DFT results

La₂CdS₄ in I-42d, tetragonal
functional: PET-OMAD-S (machine-learned potential)
conventional cell volume (28 atoms): 633.8 Å³

HfRuC in P-62m
functional: PBE
conventional cell volume: 112.9 Å³
number of formula units Z: 3